amorphous Si₀.₆₃Zn₀.₃₇Ox; r²SCAN+rVV10 (remark: a learned potential made the glass); electronic dielectric constant: 2.55; static dielectric constant ε_0: 6.31
amorphous Ta43Zr38Ti19 oxide; r²SCAN+rVV10 (remark: a learned potential made the glass); electronic dielectric constant: 4.76; static dielectric constant ε_0: 23.9
amorphous Ge21P9Se70; r²SCAN+rVV10 (remark: a learned potential made the glass); electronic dielectric constant: 6.39; static dielectric constant ε_0: 8.54
a-Si0.88Zr0.12O0.878N0.748; r²SCAN+rVV10 (remark: a learned potential made the glass); electronic dielectric constant: 3.49; static dielectric constant ε_0: 8.75
a-(ZrO2)0.79(BaO)0.21; r²SCAN+rVV10 (remark: a learned potential made the glass); electronic dielectric constant: 4.22; static dielectric constant ε_0: 20.3
a-(ZnO)0.58(SnO2)0.24(MgO)0.18; r²SCAN+rVV10 (remark: a learned potential made the glass); electronic dielectric constant: 4.04; static dielectric constant ε_0: 13.8
amorphous Al79Hf21 oxynitride with 46% N; r²SCAN+rVV10 (remark: a learned potential made the glass); electronic dielectric constant: 4.07; static dielectric constant ε_0: 13.2
a-(ZrO2)0.72(ZnO)0.28; r²SCAN+rVV10 (remark: a learned potential made the glass); electronic dielectric constant: 4.54; static dielectric constant ε_0: 21.3
a-(Al2O3)0.333(SiO2)0.667; r²SCAN+rVV10 (remark: a learned potential made the glass); electronic dielectric constant: 2.41; static dielectric constant ε_0: 5.67
a-Hf0.5Al0.39Si0.11O1.475N0.22; r²SCAN+rVV10 (remark: a learned potential made the glass); electronic dielectric constant: 3.84; static dielectric constant ε_0: 14.5
a-(Ta2O5)0.495(Al2O3)0.162(Nb2O5)0.144(HfO2)0.198; r²SCAN+rVV10 (remark: a learned potential made the glass); electronic dielectric constant: 4.06; static dielectric constant ε_0: 16.1